r2SCAN predicts that Cm2O3 in P-3m1, #164 has an energy above the convex hull of 8 meV per atom, a cohesion energy of 6.71 eV per atom, a mass density of 12.03 g cm⁻³, a total magnetic moment of 0.00 μB per formula unit and an energy of formation including the spin-orbit interaction of -3.468 eV per atom.
r2SCAN+U gives the potassium calcium tungsten oxide K3Ca2WO6 in C2/m, #12 an energy above the convex hull of 51 meV per atom and a mass density of 4.44 g cm⁻³.
r2SCAN+U+rVV10 gives KAlVCl6 in P-31c an energy above the convex hull of 46 meV per atom and a mass density of 2.37 g cm⁻³.
r2SCAN+rVV10 gives Na2SbTe4Y in P2/m, #10 an energy above the convex hull of 5 meV per atom, a cohesion energy of 3.48 eV per atom, a mass density of 5.11 g cm⁻³ and an energy of formation including the spin-orbit interaction of -1.040 eV per atom.
r2SCAN+rVV10 gives C12H4Cl4O2 in P-1, #2 an energy above the convex hull of 295 meV per atom, a cohesion energy of 5.25 eV per atom and a mass density of 1.86 g cm⁻³.
r2SCAN+rVV10 predicts that C7H3O2N2Cl in P-1, #2 has an energy above the convex hull of 528 meV per atom, a cohesion energy of 5.14 eV per atom and a mass density of 1.69 g cm⁻³.
r2SCAN+rVV10 predicts that the lanthanum aluminum selenide LaAlSe3 in C2/m, #12 has an energy above the convex hull of 61 meV per atom, a cohesion energy of 4.85 eV per atom and a mass density of 5.10 g cm⁻³.
r2SCAN predicts that Cl6Gd3N in P-1, #2 has an energy above the convex hull of 0.0 meV per atom, a cohesion energy of 4.96 eV per atom and a mass density of 4.77 g cm⁻³.